First-principles data

Crystal, Space group, Functional, Result
Ca3Al4Cd2, P-62m, r2SCAN+rVV10, unit-cell volume (9 atoms) 208.7 Å³
Cu₂InAlSe₃S, "P1, No. 1", LDA, volume of the unit cell 170.6 Å³; number of atoms in the cell 8
intermetallic Sr₂Ag₂Sn₃, "C2/m, No. 12", r²SCAN, volume of the conventional unit cell 383.7 Å³; number of formula units Z 2; volume per atom 27.41 Å³
YZrPb, P4/nmm, HSE, unit cell volume (Z = 2) 160.5 Å³
FeCoB2, Amm2, SevenNet-l3i5 (machine-learned potential), volume of the conventional unit cell (8 atoms) 62.97 Å³; volume per atom 7.871 Å³
Sc₄SnCN₂, "P3m1, No. 156", r²SCAN, volume of the conventional unit cell (8 atoms) 117.6 Å³; volume per atom 14.70 Å³
C₆H₈Cl₂CuN₂, "C2/m, No. 12", r2SCAN+rVV10, conventional cell volume (76 atoms) 779.0 Å³
lutetium nickel oxide (Lu₂NiO₄), "P2₁/c, No. 14", r2SCAN+U, unit cell volume (Z = 8) 657.4 Å³; volume per atom 11.74 Å³